At the G0W0@r2SCAN (with r2SCAN's spin-orbit coupling added) level, Zn$_2$Hg$_2$TeS$_3$ in No. 5 shows a calculated G0W0+SOC direct band gap of 1.35 eV and a calculated direct QP gap minus fundamental QP gap (G_0W_0, SOC included) of 0.00 eV.